DFT results

r2SCAN gives ScAu (Pnma) an average Sc Bader charge of 1.66 e and an average Au Bader charge of -1.66 e. r²SCAN+rVV10 shifted to the HSE06 gap gives Sr2ZnSb2 (Cmc21) a calculated absorption edge offset above E_g of 0.28 eV, an E_onset (direct absorption, α = 10/μm) of 2.23 eV, a 589 nm absorption coefficient due to k-conserving transitions of 7.1 per μm and a theoretical maximum power conversion efficiency of a 0.5 μm thick solar cell from direct absorption of 23.5 %. r²SCAN+rVV10 with HSE06 band edges predicts that the P41212 TeO2 (101)/Fddd RuAl2 (111) heterointerface, coincidence cell 3 has a band offset VBM(TeO2) − VBM(RuAl2) of -3.04 eV and a band offset CBM(TeO2) − CBM(RuAl2) of 0.496 eV. r2SCAN predicts that O3-type sodium chromium disulfide (R-3m) has an average Na Bader charge of 0.86 e, an average Cr Bader charge of 1.43 e and an average S Bader charge of -1.14 e. r2SCAN gives copper aluminum disulfide (P63/mmc) (under uniaxial strain of +2.4% in the [11-20] direction, other dimensions fixed) a lowest zone-center optical phonon frequency (negative if imaginary) of 28.94 cm-1, a mean electronic dielectric constant ε_∞ of 6.170 and a directionally averaged long-wavelength refractive index of 2.484. As measured, unstrained CuAlS2 (chalcopyrite, I-42d) has a refractive index of 2.4. r²SCAN+DMFT at 600 K with a fixed double counting predicts that Zr2Fe2Sn (P4/mbm) (double counting: fixed, bands: r2scan, kelvin: 600) has a proportion of states on the magnetic ions at the poorer edge of the DMFT band gap, defined as 0 if the gap is absent or set by a broad band of 0.00 %. AM05 predicts that defect chalcopyrite HgGa2S4 (I-4) has a cell parameter a of 5.557 angstrom and a lattice parameter c of 10.297 angstrom. When it is measured, a = 5.507, c = 10.23 Å (defect chalcopyrite, 298 K). r2SCAN predicts that PdPt2 (I4/mmm) has a bulk modulus B_0 of 233 GPa.